DFT results

crystal & symmetry & theory & result & expt. \\
\hline
beta-Li$_3$VO$_4$ & - & r²SCAN+rVV10 & enthalpy of formation -2.58 eV/atom & - \\
CaY$_2$S$_4$ & Imma, #74 & r²SCAN & ρ$_{calc}$ 3.25 g/cm3; atomization energy per atom 5.56 eV/atom & CaY2S4 (Yb3S4 type, Pnma): density 3.48 g/cm³ (low-temperature modification, X-ray) \\